Computed values

r²SCAN gives Zr5Ga2Si in I4/mcm, no. 140 a total spin moment of 3.45 μB per formula unit. r²SCAN predicts that NaHf2TaN4 in P63/mmc, no. 194 has a magnetic moment per formula unit of 0.00 μB. r2SCAN+U predicts that Fe3Ti5O12 in P1, no. 1 (remark: the magnetic order is undecided) has a magnetic moment of 2.0 μB per formula unit. r²SCAN predicts that MgZn in Pmma, no. 51 has a magnetic moment per formula unit of 0.00 μB. r2SCAN+rVV10 gives K4U3Se9 in P321, no. 150 a magnetic moment per formula unit of 0.00 μB. HSE06 gives MnReRh4Al6 in I4/mmm, no. 139 (remark: another spin order may be lower) a magnetic moment of 3.58 μB per formula unit. LDA predicts that Co12Cu3Pd in P-6m2 (remark: another spin order may be lower) has a total moment μ_tot of 18.20 μB per formula unit. GGA-PBE gives WVS4 in P-3m1, no. 164 (remark: another spin order may be lower) a total magnetic moment of 0.81 μB per formula unit. r2SCAN+D3 gives Hg2TeI in Cmcm, no. 63 a net magnetic moment of 0.00 μB/formula unit. r²SCAN gives Na3Sb2Br9 in C2, no. 5 a total spin moment of 0.00 μB/formula unit. r²SCAN predicts that UNiAs in P63/mmc has a total spin moment per formula unit of 2.57 μB. WC gives Al2MnCu in P4/mmm, no. 123 (remark: other calculations of this phase find no net moment) a total spin moment of 1.98 μB per formula unit.